{"formula": "Sc4TiNi5", "sg": "Cmmm", "xc": "r²SCAN", "formation energy [eV/atom]": -0.44}
{"formula": "Ca3Y3Sn4", "sg": "Amm2", "xc": "r²SCAN", "bulk modulus [GPa]": 52}
{"formula": "Mg2ZnN2", "sg": "I4/mmm", "case": "(211) surface, Mg termination above N", "xc": "r²SCAN", "outer atoms move out from slab middle (Mg) [Å]": -0.07}
{"formula": "1L MoSSe (Se side down) contacted by Td-WTe2", "xc": "r2SCAN+rVV10", "unrelaxed work of separation [J/m²]": 0.276, "spacing [Å]": 3.521, "work function of the contact [eV]": 4.436, "change of vacuum level on adding the sheet [eV]": 0.832}
{"formula": "Cd2GeSiAs4", "sg": "I-42m", "xc": "HSE06", "density of states within about 0.2 eV of the Fermi level [states/eV per atom]": 0.033}
{"formula": "Bi2CuFeO6", "sg": "R3", "xc": "r2SCAN+U", "magnetic moment [μB/atom]": 0.30}
{"formula": "C2H5N4Cl", "sg": "P21", "xc": "r2SCAN+rVV10", "electron density of states mass [m_e]": 7.9, "effective density of conduction states at 300 K [per cm³]": 5.6e+20, "distance to the next conduction band [eV]": 0.00, "hole mass [m_e]": 8.5, "hole density of states mass [m_e]": 15, "effective density of valence states at 300 K [per cm³]": 1.5e+21}
{"formula": "NH4BePO4", "sg": "Pna21", "xc": "r²SCAN", "nearest neighbours (N–H) [Å]": 1.02, "nearest neighbours (P–O) [Å]": 1.52, "nearest neighbours (Be–O) [Å]": 1.61}
{"formula": "ScAlO3(100) (Pnma) with an Os(0001) (P63/mmc) overlayer", "xc": "r2SCAN+rVV10", "remark": "this method failed a lab check: work of separation", "work of separation [J/m²]": 1.68}
{"formula": "Ba2TiGeO6", "sg": "Fm-3m", "xc": "HSE06", "formation energy [eV/atom]": -2.70}
{"formula": "La2Rh2Sn3", "sg": "C2/m", "xc": "r²SCAN", "shear modulus [GPa]": 31.5, "Young's modulus [GPa]": 84.6, "Poisson ratio": 0.34, "density [g/cm³]": 8.48, "hydrostatic bulk modulus [GPa]": 89.1, "universal anisotropy index": 0.97}
{"formula": "HfRu on 6H-SiC(000-1)", "xc": "r2SCAN with HSE06 band edges", "remark": "this method failed its lab check", "electron barrier [eV]": 1.23, "hole barrier [eV]": 1.67}